Calculated properties

We ran LDA on trigonal SnO2 (tin dioxide) [#154] and found that its unit cell volume is 138.8 Å³ and its number of formula units Z is 3.
When Sc5AlN6 [P-6m2] is calculated with PET-OMAD-S+D3(BJ) (machine-learned potential), the unit cell volume is 148.4 Å³, the number of formula units Z is 1 and the volume per atom is 12.37 Å³.
We ran HSE06 on CaCu2Al [P63/mmc] and found that its unit cell volume is 157.7 Å³ and its number of formula units Z is 2.
We ran r2SCAN on Ti4P3 [I-43d] and found that its unit cell volume (Z = 4) is 407.1 Å³.
When orthorhombic GaAlN2 (gallium aluminum nitride) [#29] is calculated with r2SCAN, the unit cell volume is 174.4 Å³ and the number of formula units Z is 4.
When wurtzite germanium carbide [#186] is calculated with r2SCAN, the unit cell volume (Z = 2) is 47.61 Å³.
We ran r2SCAN on Ba4PTe2I [I4/mmm] and found that its unit cell volume (16 atoms) is 680.1 Å³ and its volume per atom is 42.51 Å³.
We ran MACE-MPA-0 (machine-learned potential) on hexagonal Ba-Li-Sn compound BaLiSn [#194] and found that its unit cell volume is 203.1 Å³, its number of formula units Z is 2 and its volume per atom is 33.86 Å³.